Calculations on triclinic V₅Al₇LiS₁₆ (P1) with HSE06 yield a calculated lowest direct bandgap of 2.66 eV. Calculations on trigonal CuBaTeO₆ (P312) with HSE06 yield a calculated bandgap of 1.62 eV. With r2SCAN+rVV10, we obtain for rutile-structured ZnF₂(100) covered by Rh(001) (remark: this method failed a lab check: a work of adhesion's change between two substrates) an interfacial work of separation of 0.860 J/m^2, a work of adhesion Wad (at most 2γ_metal) of 0.861 J/m^2 and an equilibrium contact angle of 136 °. With r²SCAN, we obtain for WNi4 (I4/m) (at 600 K) a cubic-to-harmonic force ratio in percent at classical thermal displacements of 20, a Γ_4ph as a percentage of Γ_total for heat-carrying phonons of 10 and a coherence contribution to lattice thermal conductivity in percent of 4. With HSE06+SOC, we obtain for mobile electrons in tetragonal AgYSe₂ (P4̄2₁m) a max. power factor/τ (T = 300 K) of 9.9 ×10¹⁰ W/(m K² s), a max. power factor/τ (T = 600 K) of 36 ×10¹⁰ W/(m K² s) and a max. power factor/τ (T = 900 K) of 66 ×10¹⁰ W/(m K² s). With r2SCAN+rVV10, we obtain for triclinic C₁₆H₃₂N₆NiO₁₄ (P1̄) a mean atomic volume of 8.5 Å³ per atom. With LDA, we obtain for monoclinic C₆H₄ClNO (P2₁) (under 1.5 GPa pressure) (remark: doubtful) an effective mass of electrons of 5.03 m0. Calculations on Vac_Cl⁰ in trigonal VInCsCl₆ (P312) (27 atoms/cell) with PBEsol+DMFT (remark: not the ground state) yield a largest persistent d-electron local moment in the paramagnet of 2.943 Bohr magnetons and an instantaneous d-shell moment (maximum over sites) of 3.044 Bohr magnetons.